Calculated properties

formula & symmetry & functional & remark & result \\
\hline
TaHfCN & R3m & HSE06 & - & unit cell volume (hexagonal axes, 12 atoms) 136.3 Å³ \\
YLF (lithium yttrium fluoride) & - & r²SCAN & - & cell volume (Z = 4) 285.4 Å³ \\
Mo2SSeTe2 & P3m1 & r2SCAN+rVV10 & - & volume of the conventional unit cell 267.1 Å³; number of atoms in the cell 12 \\
2H-aluminium nitride & - & r²SCAN & - & volume of the conventional unit cell 41.60 Å³; number of atoms in the cell 4 \\
GeTe$_{2}$ (germanium ditelluride) & Pbcn & SG4 & doubtful: it relaxed to a cell whose proportions differ from the given one's by over 8% & cell volume 323.2 Å³; number of atoms in the cell 12 \\
BaGe$_{2}$Br$_{6}$ & R3 & vdW-DF-cx & - & volume of the conventional unit cell (hexagonal axes) 928.3 Å³; number of formula units Z 3; volume per atom 34.38 Å³ \\
Y$_{2}$IrPd$_{3}$Ge$_{4}$ & P$\bar{4}$m2 & r²SCAN & - & unit cell volume 180.3 Å³; number of atoms in the cell 10 \\
SbGa$_{3}$PAs$_{3}$ & Pm & GFN1-xTB (tight binding) & - & cell volume V (8 atoms) 183.1 Å³ \\